Formula  Symmetry  Functional  Remark  Result
Ag2CdGeTe4  I-42m, #121  r2SCAN  -  volume of the unit cell (16 atoms) 516.2 Å³
Rb3NbS4  Pnma, #62  r2SCAN+rVV10  -  volume of the unit cell (Z = 4) 1007 Å³
CaSn2S3  I4/mmm, #139  r2SCAN  -  volume of the unit cell 290.5 Å³; number of formula units Z 2
MgPb2S3  P-3m1  PET-MAD-S 1.6 (machine-learned potential)  -  volume of the unit cell 141.8 Å³; number of atoms in the cell 6
LaFe4Au3O12  Im-3  r2SCAN+U  -  volume of the unit cell 445.2 Å³; number of formula units Z 2; volume per atom 11.13 Å³
Hf2Al2NbN5  R-3m, #166  PBEsol  -  volume of the unit cell (hexagonal axes) 303.2 Å³; number of atoms in the cell 30
Al5InP6  Cm, #8  PBEsol  -  volume of the unit cell (Z = 2) 508.5 Å³; volume per atom 21.19 Å³
Y2CoWO6  R-3, #148  PET-OMat-S (machine-learned potential)  -  volume of the unit cell (hexagonal axes, Z = 3) 376.8 Å³
KYBeF6  P21/m, #11  r2SCAN  -  volume of the unit cell 235.6 Å³; number of formula units Z 2; volume per atom 13.09 Å³
MgCd2S2Se  P3m1, #156  MACE-MPA-0 (machine-learned potential)  -  volume of the unit cell (6 atoms) 159.1 Å³
Pd2Cu3In3  P-62m  MACE-MPA-0 (machine-learned potential)  doubtful: it relaxed to a cell whose proportions differ from the given one's by over 8%  volume of the unit cell (Z = 1) 139.4 Å³
CdCON2H4Cl2  P-1  r2SCAN+rVV10  -  volume of the unit cell (22 atoms) 281.2 Å³
TaSi2  Cmcm, #63  r2SCAN  -  volume of the unit cell 179.1 Å³; number of formula units Z 4; volume per atom 14.92 Å³
CaZnSe2  Cmmm, #65  r2SCAN  -  volume of the unit cell 482.9 Å³; number of formula units Z 4
Pb2ZrTiO6  Pmm2, #25  PBE  -  volume of the unit cell 143.4 Å³; number of atoms in the cell 10
layered alpha-LiAlO2  -  PBEsol  -  volume of the unit cell (hexagonal axes) 96.55 Å³; number of atoms in the cell 12
PtAl2  I4/mmm, #139  LDA  -  volume of the unit cell 87.94 Å³; number of formula units Z 2; volume per atom 14.66 Å³
NbCoSi  F-43m, #216  OFR2  -  volume of the unit cell 173.6 Å³; number of atoms in the cell 12
α-Co  P63/mmc, #194  r2SCAN-L  -  volume of the unit cell (2 atoms) 21.29 Å³
rhombohedral LaAlO3  -  PET-OMAD-S (machine-learned potential)  -  volume of the unit cell (hexagonal axes) 329.2 Å³; number of atoms in the cell 30; volume per atom 10.97 Å³
Sc4Co3  R-3m, #166  PBEsol  -  volume of the unit cell (hexagonal axes, 21 atoms) 342.4 Å³
Ta2VN3  P-6, #174  PBEsol  -  volume of the unit cell (6 atoms) 63.12 Å³
AgCd2GaSe4  Pm  LDA  -  volume of the unit cell (Z = 1) 206.2 Å³; volume per atom 25.77 Å³
Mg2CdZnO4  Pmn21, #31  r2SCAN  -  volume of the unit cell 204.8 Å³; number of formula units Z 2
TlBi  Pmma, #51  r2SCAN+rVV10  -  volume of the unit cell (4 atoms) 125.9 Å³; volume per atom 31.47 Å³
Au4CuGa  Cmmm, #65  r2SCAN  -  volume of the unit cell (Z = 2) 193.4 Å³
C6H11Cl3O2  P21/c, #14  r2SCAN+D4  -  volume of the unit cell (88 atoms) 886.4 Å³; volume per atom 10.07 Å³
KAgSe  P4/nmm, #129  PBE  -  volume of the unit cell 161.3 Å³; number of atoms in the cell 6; volume per atom 26.88 Å³
Sr5Si2P6  Pbam  r2SCAN  -  volume of the unit cell 650.3 Å³; number of atoms in the cell 26
CdGaAsS  Pmn21, #31  r2SCAN+rVV10  -  volume of the unit cell 188.9 Å³; number of atoms in the cell 8
Y2Hf4Mo9Re3  P-3m1  PBE  -  volume of the unit cell 331.9 Å³; number of formula units Z 1
Sc4CoRh5Sn4  Pm, #6  PBEsol  -  volume of the unit cell (14 atoms) 245.5 Å³